DFT results

MnFe₃O₁₀P₂ (space group C2); r2SCAN+U; conventional cell volume (Z = 8) 1443 Å³; volume per atom 11.27 Å³
Rb₂(NH₃)₂C₂ (space group C2/m); r²SCAN; conventional cell volume (Z = 4) 601.0 Å³
rock-salt SnSe (space group Fm-3m); GGA-PBEsol; conventional cell volume 209.3 Å³; number of formula units Z 4
CsKLi4AsP (space group Pmm2); DFT-LDA; conventional cell volume 182.1 Å³; number of formula units Z 1
Mo₄S₇Se (space group P3m1); GFN1-xTB (tight binding) (remark: doubtful: it relaxed to a cell whose proportions differ from the given one's by over 8%); conventional cell volume 218.3 Å³; number of formula units Z 1
ordered Cd₀.₂Zn₀.₈Te (space group I4̄m2); GGA-PBEsol; conventional cell volume (20 atoms) 582.6 Å³
CdS (cadmium(II) sulfide) (space group P6₃mc); GGA-PBEsol; conventional cell volume (Z = 8) 397.0 Å³
Cu₂ZrHfSi₄ (space group P4mm); PET-OMat-S (machine-learned potential); conventional cell volume 123.2 Å³; number of formula units Z 1; volume per atom 15.40 Å³
CdMgGe₂P₄ (space group I4̄); PET-MAD-S 1.6 (machine-learned potential); conventional cell volume 357.4 Å³; number of formula units Z 2; volume per atom 22.34 Å³
Sn₂SrBaH₁₂ (space group R3̄m); GGA-PBEsol; conventional cell volume (hexagonal axes) 570.5 Å³; number of formula units Z 3
MoSiGe (space group P3212); DFT-LDA; conventional cell volume 123.9 Å³; number of formula units Z 3
TiZrS₂Se₂ (space group P2/m); vdW-DF2; conventional cell volume 149.2 Å³; number of formula units Z 1
Cd₂BaCs₂Se₄ (space group C2/m); HSE; conventional cell volume (Z = 2) 650.4 Å³
ScTaPt4Ga2 (space group P-6m2); HSE; conventional cell volume (Z = 1) 132.8 Å³; volume per atom 16.60 Å³
Sn₃Hg₃Rb₄F₁₈ (space group P3̄); r2SCAN+rVV10; conventional cell volume (28 atoms) 488.6 Å³
Sc2Mn5 (space group P-1); r²SCAN; conventional cell volume (Z = 11) 1274 Å³